{"formula": "(0001) Cr₂Mn surface", "sg": "P3̄m1", "case": "film 12.2 angstroms in thickness", "xc": "HSE06 hybrid DFT", "remark": "doubtful", "work function [eV]": 4.11}
{"formula": "(101̄3) Ti₂BN surface", "sg": "P6₃/mmc", "xc": "r2SCAN meta-GGA", "work function [eV]": 3.66}
{"formula": "(001) HfTaSn surface", "sg": "I4/mmm", "case": "Hf-terminated, with Sn beneath", "xc": "r2SCAN meta-GGA", "work function [eV]": 3.71}
{"formula": "(010) LaCoAl surface", "sg": "C2/m", "case": "film 6.6 angstroms in thickness", "xc": "WC", "work function [eV]": 2.76}
{"formula": "(110) MgWRh₂ surface", "sg": "P4/mmm", "case": "film 6.1 angstroms in thickness", "xc": "MS-PBEl", "work function [eV]": 4.34}
{"formula": "RbAu3Cd5", "sg": "Cmcm", "case": "(001) surface", "xc": "r2SCAN meta-GGA", "work function [eV]": 3.01}
{"formula": "(101̄0) ScTiNi surface", "sg": "P6̄2m", "case": "film 3.6 angstroms in thickness", "xc": "r2SCAN meta-GGA", "remark": "doubtful", "work function [eV]": 2.91}
{"formula": "(001) Sb₃Te₂Se₂ surface", "sg": "C2/m", "case": "film 14.3 angstroms in thickness", "xc": "DFT (PBEsol)", "work function [eV]": 4.08}
{"formula": "Hf3Al", "sg": "P63/mmc", "case": "(20-21) surface", "xc": "r2SCAN meta-GGA", "work function [eV]": 4.02}
{"formula": "(010) La₅NiGa₂ surface", "sg": "Pbam", "case": "terminated by a half-occupied layer of LaNi, with La beneath", "xc": "r2SCAN meta-GGA", "work function [eV]": 2.80}
{"formula": "(0001) D019 Co₃Pt surface", "xc": "r2SCAN meta-GGA", "work function [eV]": 4.91}
{"formula": "La₆CSb₂", "case": "(111) thin film, ≈12-Å-thick layer, indices in the ordered crystal's lattice basis", "xc": "DFT (PBEsol)", "work function [eV]": 2.90}
{"formula": "(100) YSc₂InO surface", "sg": "P4/mmm", "case": "YScO-terminated, with ScIn beneath", "xc": "r2SCAN meta-GGA", "work function [eV]": 3.09}
{"formula": "(103) Sr₃Ti₂O₆ surface", "sg": "I4/mmm", "xc": "r2SCAN meta-GGA", "work function [eV]": 2.49}
{"formula": "(011̄8) Sr₅Cr₅O₁₄ surface", "sg": "R3̄m", "xc": "r2SCAN meta-GGA", "work function [eV]": 3.17}
{"formula": "(010) Y₂Pd surface", "sg": "Pnma", "case": "Y₂Pd-terminated, with Y₂Pd beneath", "xc": "r2SCAN meta-GGA", "work function [eV]": 3.15}
{"formula": "Ag", "sg": "Fm-3m", "case": "(311) surface, 12.2 Å film", "xc": "DFT-LDA", "work function [eV]": 4.69, "lab value": "Ag (Fm-3m): work function = 4.3 eV (bulk)"}
{"formula": "(101̄0) PrCuCd surface", "sg": "P6̄2m", "case": "Cd-terminated, with Cu beneath", "xc": "r2SCAN meta-GGA", "work function [eV]": 3.77}
{"formula": "(001) NaMgPb surface", "sg": "P4/nmm", "xc": "r2SCAN meta-GGA", "work function [eV]": 3.13}
{"formula": "(0001) CaAl₂Ge₂ surface", "sg": "P3̄m1", "case": "Al-terminated, with Ge beneath", "xc": "r2SCAN meta-GGA", "work function [eV]": 4.19}
{"formula": "(101̄1) Bi₃Te₄ surface", "sg": "R3̄m", "case": "Te-terminated, with Bi, Te and Bi beneath", "xc": "r2SCAN+rVV10", "work function [eV]": 4.55}
{"formula": "(011̄) V₉O₁₇ surface", "sg": "P1̄", "case": "VO₂-terminated, with O and V beneath", "xc": "r2SCAN meta-GGA", "work function [eV]": 5.53}
{"formula": "Zr4Sn2CN", "sg": "P-3m1", "case": "(11-20) surface, 8.3 Å film", "xc": "DFT (PBEsol)", "work function [eV]": 3.48}
{"formula": "(010) Ti₃ON surface", "sg": "Imm2", "xc": "r2SCAN meta-GGA", "work function [eV]": 3.16}
{"formula": "CaPb5", "sg": "Cmmm", "case": "(010) surface", "xc": "r2SCAN meta-GGA", "work function [eV]": 3.97}
{"formula": "(102) VTc₂Si surface", "sg": "P4/mmm", "xc": "DFT (PBEsol)", "work function [eV]": 4.71}
{"formula": "(001) LaAu₃Ge surface", "sg": "Cm", "case": "terminated by a half-occupied layer of Au, with La beneath", "xc": "r2SCAN meta-GGA", "work function [eV]": 3.56}
{"formula": "(101̄3) SrGaGe surface", "sg": "P6₃/mmc", "xc": "r2SCAN meta-GGA", "work function [eV]": 3.40}
{"formula": "(010) NiCu₅ surface", "sg": "Amm2", "case": "film 3.8 angstroms in thickness", "xc": "r2SCAN+rVV10", "work function [eV]": 4.56}
{"formula": "ZrMnIr", "sg": "Imma", "case": "(001) surface, ending in Zr over 2 Ir and Zr", "xc": "r2SCAN meta-GGA", "work function [eV]": 3.45}
{"formula": "Sc2Zr", "sg": "C2/m", "case": "(401) surface", "xc": "r2SCAN meta-GGA", "work function [eV]": 3.18}
{"formula": "(101̄0) SrLa₂ surface", "sg": "P3̄m1", "case": "film 16.4 angstroms in thickness", "xc": "r2SCAN meta-GGA", "work function [eV]": 2.67}